Computed values

r2SCAN gives CuFeSe4 [P2/m] an energy above hull of 53 meV/atom, a cohesive energy of 3.32 eV/atom, a states at Fermi level of 0.34 per eV per atom, an unenhanced Sommerfeld coefficient of 4.86 mJ/(mol K²) and a density of 6.17 g/cm³.
r2SCAN predicts that Co5CuGa6 [P2/m] has an energy above hull of 37 meV/atom, a cohesive energy of 3.86 eV/atom, a states at Fermi level of 0.31 per eV per atom, an unenhanced Sommerfeld coefficient of 8.9 mJ/(mol K²) and a density of 9.00 g/cm³.
r2SCAN gives TiPtAl [P63/mmc] an energy above hull of 9 meV/atom, a cohesive energy of 5.64 eV/atom, a states at Fermi level of 0.48 per eV per atom, an unenhanced Sommerfeld coefficient of 3.36 mJ/(mol K²), a density of 9.75 g/cm³ and a formation energy with spin-orbit coupling of -0.979 eV/atom.
r2SCAN gives Ca2CoAl4Ge2 [I4/mmm] an energy above hull of 0.0 meV/atom, a cohesive energy of 4.00 eV/atom, a states at Fermi level of 0.23 per eV per atom, an unenhanced Sommerfeld coefficient of 4.95 mJ/(mol K²) and a density of 3.85 g/cm³.
Experimentally, Fe3Al (Fm-3m) has a density of 6.72 g/cm³. r2SCAN gives L12 Fe3Al an energy above hull of 12 meV/atom, a cohesive energy of 4.57 eV/atom, a states at Fermi level of 0.38 per eV per atom, an unenhanced Sommerfeld coefficient of 3.60 mJ/(mol K²) and a density of 6.68 g/cm³.
r2SCAN gives BaYPd10 [Pmmm] an energy above hull of 36 meV/atom, a cohesive energy of 4.37 eV/atom, a states at Fermi level of 0.93 per eV per atom, an unenhanced Sommerfeld coefficient of 26.3 mJ/(mol K²) and a density of 9.63 g/cm³.
r2SCAN gives Ca3Mg7Pd4 [C2/m] an energy above hull of 27 meV/atom, a cohesive energy of 2.96 eV/atom, a states at Fermi level of 0.43 per eV per atom, an unenhanced Sommerfeld coefficient of 14.3 mJ/(mol K²) and a density of 3.88 g/cm³.
r2SCAN predicts that V2RhPt5 [Amm2] has an energy above hull of 22 meV/atom, a cohesive energy of 5.89 eV/atom, a states at Fermi level of 0.93 per eV per atom, an unenhanced Sommerfeld coefficient of 17.60 mJ/(mol K²), a density of 16.89 g/cm³ and a formation energy with spin-orbit coupling of -0.478 eV/atom.
r2SCAN gives Hf4FeCo3 [I4/mmm] an energy above hull of 7 meV/atom, a cohesive energy of 5.89 eV/atom, a states at Fermi level of 0.42 per eV per atom, an unenhanced Sommerfeld coefficient of 8.00 mJ/(mol K²), a density of 12.43 g/cm³ and a formation energy with spin-orbit coupling of -0.362 eV/atom.
r2SCAN predicts that Y2MnAl3 [R-3m] has an energy above hull of 0.0 meV/atom, a cohesive energy of 4.21 eV/atom, a states at Fermi level of 0.52 per eV per atom, an unenhanced Sommerfeld coefficient of 7.44 mJ/(mol K²) and a density of 4.32 g/cm³.
r2SCAN gives EuZn5 [P6/mmm] an energy above hull of 0.0 meV/atom, a cohesive energy of 1.88 eV/atom, a states at Fermi level of 0.43 per eV per atom, an unenhanced Sommerfeld coefficient of 6.06 mJ/(mol K²) and a density of 7.58 g/cm³.
r2SCAN predicts that Hf2ZrNbO [P4/mmm] has an energy above hull of 92 meV/atom, a cohesive energy of 6.63 eV/atom, a states at Fermi level of 0.52 per eV per atom, an unenhanced Sommerfeld coefficient of 6.10 mJ/(mol K²), a density of 10.45 g/cm³ and a formation energy with spin-orbit coupling of -1.096 eV/atom.
r2SCAN predicts that Y2CoCuAl4 [Amm2] has an energy above hull of 14 meV/atom, a cohesive energy of 4.42 eV/atom, a states at Fermi level of 0.41 per eV per atom, an unenhanced Sommerfeld coefficient of 7.76 mJ/(mol K²) and a density of 4.73 g/cm³.
r2SCAN gives Ba2EuO4 [I4/mmm] an energy above hull of 16 meV/atom, a cohesive energy of 5.26 eV/atom, a states at Fermi level of 0.15 per eV per atom, an unenhanced Sommerfeld coefficient of 2.52 mJ/(mol K²) and a density of 6.32 g/cm³.
r²SCAN+rVV10 gives La4PNTe2 [P2/m] an energy above hull of 105 meV/atom, a cohesive energy of 5.51 eV/atom, a states at Fermi level of 0.42 per eV per atom, an unenhanced Sommerfeld coefficient of 7.92 mJ/(mol K²), a density of 6.38 g/cm³ and a formation energy with spin-orbit coupling of -1.728 eV/atom.
r2SCAN gives HfPt6Cu5 [Cmmm] an energy above hull of 32 meV/atom, a cohesive energy of 5.46 eV/atom, a states at Fermi level of 0.35 per eV per atom, an unenhanced Sommerfeld coefficient of 10.0 mJ/(mol K²), a density of 16.31 g/cm³ and a formation energy with spin-orbit coupling of -0.446 eV/atom.